According to DFT-HSE06, MoVTa2C4 (R3m) has a unit cell volume (hexagonal axes) of 245.9 Å³, a number of formula units Z of 3 and a volume per atom of 10.25 Å³. According to DFT-r2SCAN, Bi2Th (P4/nmm) has a unit cell volume of 193.4 Å³ and a number of formula units Z of 2. At the vdW-DF-C09 level, TiZrS4Br4 (C2) shows a unit cell volume of 482.5 Å³, a number of formula units Z of 2 and a volume per atom of 24.12 Å³. According to DFT-r2SCAN, Rh2SbAs (Pmc21) has a unit cell volume of 138.5 Å³, a number of atoms in the cell of 8 and a volume per atom of 17.31 Å³. According to optB86b-vdW, Zr3NaTe6 (P-3m1) has a unit cell volume of 290.1 Å³, a number of formula units Z of 1 and a volume per atom of 29.01 Å³. According to DFT-PBEsol, BeMg2Te3 (Cc) has a unit cell volume (Z = 4) of 698.3 Å³. At the DFT-HSE06 level, KHBr2 (I4/mcm) shows a unit cell volume (Z = 4) of 462.1 Å³ and a volume per atom of 28.88 Å³. According to MACE-MPA-0 (machine-learned potential), HfSnO4 (P2/c) has a unit cell volume (12 atoms) of 149.0 Å³. According to DFT-PBEsol, LuY2O4Br (Cmcm) has a unit cell volume (32 atoms) of 529.6 Å³. According to GFN1-xTB (tight binding), Ga4AsP2Bi (P-42m) has a unit cell volume of 210.1 Å³ and a number of formula units Z of 1. According to r²SCAN+rVV10, BiGeTe3 (P-31m) has a unit cell volume (10 atoms) of 340.4 Å³. At the MACE-MPA-0 (machine-learned potential) level, Sc3YBN5 (Imm2) shows a unit cell volume of 237.7 Å³ and a number of atoms in the cell of 20.